Calculated properties

- NiAs-type IrSn (space group P63/mmc, hexagonal): DFT (r2SCAN) phonon contribution to the entropy (T = 50 K) 11.0 J/(mol K), phonon contribution to the entropy (T = 100 K) 31.2 J/(mol K), phonon contribution to the entropy (T = 200 K) 60.6 J/(mol K), phonon contribution to the entropy (T = 298 K) 79.4 J/(mol K), phonon contribution to the entropy (T = 600 K) 113.8 J/(mol K), phonon contribution to the entropy (T = 1000 K) 139.0 J/(mol K)
- HgIn4P4S (space group R3m, rhombohedral): r2SCAN, harmonic upper-to-lower edge frequency ratio of the lowest phonon band gap (r2SCAN, 1 if no gap) 1.19, zero-point vibrational energy (ZPVE) from the r2SCAN meta-GGA 35.8 meV/atom, DFT (r2SCAN) vibrational entropy at T = 298 K 346 J/(mol K)
- glassy Al–Y–Sr–O–N (23 at.% Al, 13.6 at.% Y, 6 at.% Sr, 50.5 at.% O and 6.9 at.% N): r2SCAN+rVV10 (remark: a learned potential made the glass) vibrational contribution to the entropy at 300 K 2.15 k_B per atom, zero-point energy 75.4 meV/atom
- La3Ni2Ru (space group P4/mmm): DFT (r2SCAN) convex hull distance ΔE_hull 123 meV/atom, E_coh 4.74 eV atom⁻¹, DOS at E_F 0.50 per eV per atom, bare Sommerfeld coefficient 7.08 mJ/(mol K²), density 7.94 g/cm3
- CsAl(NH2)4 (space group P4/n, tetragonal): r2SCAN+rVV10 Cv (T = 50 K) 46 J/(mol K), Cv (T = 100 K) 83 J/(mol K), Cv (T = 200 K) 139 J/(mol K), Cv (T = 298 K) 179 J/(mol K), Cv (T = 600 K) 238 J/(mol K), Cv (T = 1000 K) 273 J/(mol K)
- BaPtIn3 (space group I4mm, tetragonal): DFT (r2SCAN) convex hull distance ΔE_hull 11 meV/atom, E_coh 3.67 eV atom⁻¹, DOS at E_F 0.49 per eV per atom, bare Sommerfeld coefficient 5.75 mJ/(mol K²), density 8.32 g/cm3, formation enthalpy with spin-orbit coupling -0.675 eV atom⁻¹
- RuBiSb(010) slab (space group P21/c, monoclinic), 10.2-Å-thick slab: PBEsol+DMFT electronic heat capacity coefficient 2.706 mJ/(mol K²)
- Mo2WB2 (space group P4/mbm, tetragonal): PBEsol+DMFT electronic heat capacity coefficient 5.640 mJ/(mol K²)
- BaFeNiP2 (space group F222, orthorhombic): PBEsol+DMFT electronic heat capacity coefficient 19.825 mJ/(mol K²)
- α-Rh2As: DFT (r2SCAN) Cv (T = 50 K) 16.2 J/(mol K), Cv (T = 100 K) 43.5 J/(mol K), Cv (T = 200 K) 64.2 J/(mol K), Cv (T = 298 K) 69.6 J/(mol K), Cv (T = 600 K) 73.5 J/(mol K), Cv (T = 1000 K) 74.4 J/(mol K)
- 3R-cuprous aluminate (CuAlO2): DFT (r2SCAN) mean linear expansion coefficient α at 300 K 5.903 ppm/K, Grüneisen parameter at 300 K 1.112, constant-pressure heat capacity (Cp) at 300 K 70.28 J/(mol K), absolute entropy at 298.15 K 63.72 J/(mol K); vs observed: linear thermal expansion coefficient = 11.2 10⁻⁶/K (delafossite, along a, 298 to 1273 K), standard entropy = 67 J/(mol K) (298 K)
- Hf4CN3 (space group Cmmm, orthorhombic): PET-OMAD-S (machine-learned potential) lowest zone-centre optic mode frequency (negative when imaginary) 119.5 cm-1, mean linear expansion coefficient α at 300 K 6.179 ppm/K, Grüneisen parameter at 300 K 1.727, constant-pressure heat capacity (Cp) at 300 K 156.00 J/(mol K), absolute entropy at 298.15 K 169.60 J/(mol K)
- glassy GeSbS (atomic ratio Ge:Sb:S = 31:11:58): r2SCAN+rVV10 (remark: a learned potential made the glass) vibrational contribution to the entropy at 300 K 3.99 k_B per atom, zero-point energy 37.5 meV/atom
- BaTaO3 (space group Pm-3m, cubic): DFT (r2SCAN) convex hull distance ΔE_hull 40 meV/atom, E_coh 6.85 eV atom⁻¹, DOS at E_F 0.23 per eV per atom, bare Sommerfeld coefficient 2.75 mJ/(mol K²), density 8.88 g/cm3, formation enthalpy with spin-orbit coupling -3.143 eV atom⁻¹
- Ba2Mg3In (space group R-3m, rhombohedral): DFT (r2SCAN) convex hull distance ΔE_hull 27 meV/atom, E_coh 2.18 eV atom⁻¹, DOS at E_F 0.80 per eV per atom, bare Sommerfeld coefficient 11.28 mJ/(mol K²), density 3.91 g/cm3
- glassy GeTeS (atomic ratio Ge:Te:S = 20:45:35): r2SCAN+rVV10 (remark: a learned potential made the glass; the alloy has partly unmixed) vibrational contribution to the entropy at 300 K 4.86 k_B per atom, zero-point energy 30.4 meV/atom
- HfZrO (space group P31m, trigonal): r2SCAN, harmonic, at constant volume r²SCAN-calculated harmonic lattice heat capacity C_v at 298 K 65.7 J/(mol K)
- cubic SrNbO3, at 15 gigapascals: PBEsol+DMFT electronic heat capacity coefficient 3.570 mJ/(mol K²)
- Hf2TiTe6 (space group R-3, rhombohedral): PBEsol+DMFT electronic heat capacity coefficient 7.938 mJ/(mol K²)
- FeScTeO6 (space group P42nm, tetragonal): r2SCAN+U Cv (T = 50 K) 14.4 J/(mol K), Cv (T = 100 K) 55.8 J/(mol K), Cv (T = 200 K) 125.1 J/(mol K), Cv (T = 298 K) 164.7 J/(mol K), Cv (T = 600 K) 206.1 J/(mol K), Cv (T = 1000 K) 216.9 J/(mol K)
- TlNi3O6 (space group C2/m), (010) surface, 12.7 Å film: PBEsol+DMFT electronic heat capacity coefficient 33.94 mJ/(mol K²)
- V2FeSi (space group Ama2, orthorhombic): DFT (r2SCAN) convex hull distance ΔE_hull 49 meV/atom, DOS at E_F 0.67 per eV per atom, bare Sommerfeld coefficient 6.32 mJ/(mol K²), density 6.40 g/cm3
- BaCuZn4 (space group C2/m, monoclinic): DFT (r2SCAN) convex hull distance ΔE_hull 78 meV/atom, E_coh 2.12 eV atom⁻¹, DOS at E_F 0.44 per eV per atom, bare Sommerfeld coefficient 6.24 mJ/(mol K²), density 6.29 g/cm3
- Pd5AuSb (space group P4/mmm, tetragonal): PBEsol+DMFT electronic heat capacity coefficient 6.650 mJ/(mol K²)
- Cs3Pb2Cl9 (space group P-3m1): r2SCAN+rVV10 convex hull distance ΔE_hull 36 meV/atom, E_coh 3.16 eV atom⁻¹, DOS at E_F 0.04 per eV per atom, bare Sommerfeld coefficient 1.5 mJ/(mol K²), density 4.21 g/cm3, formation enthalpy with spin-orbit coupling -1.671 eV atom⁻¹
- PrSbO4 (space group P21/c): DFT (r2SCAN) phonon contribution to the entropy (T = 50 K) 7.8 J/(mol K), phonon contribution to the entropy (T = 100 K) 30.0 J/(mol K), phonon contribution to the entropy (T = 200 K) 78.0 J/(mol K), phonon contribution to the entropy (T = 298 K) 119.4 J/(mol K), phonon contribution to the entropy (T = 600 K) 208.8 J/(mol K), phonon contribution to the entropy (T = 1000 K) 282.0 J/(mol K)
- Ba3CaRh2O9 (space group P-3m1): DFT (r2SCAN) convex hull distance ΔE_hull 9 meV/atom, E_coh 5.11 eV atom⁻¹, DOS at E_F 0.23 per eV per atom, bare Sommerfeld coefficient 8.0 mJ/(mol K²), density 6.38 g/cm3
- LaZn4Ga3 (space group P4/mmm, tetragonal): DFT (r2SCAN) convex hull distance ΔE_hull 14 meV/atom, E_coh 2.66 eV atom⁻¹, DOS at E_F 0.24 per eV per atom, bare Sommerfeld coefficient 4.48 mJ/(mol K²), density 6.83 g/cm3
- ScZrRuAl (space group P4mm, tetragonal): DFT (r2SCAN) convex hull distance ΔE_hull 28 meV/atom, E_coh 5.51 eV atom⁻¹, DOS at E_F 0.26 per eV per atom, bare Sommerfeld coefficient 2.44 mJ/(mol K²), density 6.08 g/cm3
- Ba2Au5In3 (space group P-4m2, tetragonal): DFT (r2SCAN) convex hull distance ΔE_hull 87 meV/atom, E_coh 3.40 eV atom⁻¹, DOS at E_F 0.34 per eV per atom, bare Sommerfeld coefficient 8.0 mJ/(mol K²), density 10.18 g/cm3, formation enthalpy with spin-orbit coupling -0.562 eV atom⁻¹
- YZr3Zn4 (space group R-3m, rhombohedral): DFT (r2SCAN) convex hull distance ΔE_hull 48 meV/atom, E_coh 3.67 eV atom⁻¹, DOS at E_F 0.63 per eV per atom, bare Sommerfeld coefficient 12.00 mJ/(mol K²), density 6.72 g/cm3
- TaAlB (space group Cmcm, orthorhombic): DFT (r2SCAN) convex hull distance ΔE_hull 58 meV/atom, E_coh 6.46 eV atom⁻¹, DOS at E_F 0.32 per eV per atom, bare Sommerfeld coefficient 2.28 mJ/(mol K²), density 9.73 g/cm3, formation enthalpy with spin-orbit coupling -0.551 eV atom⁻¹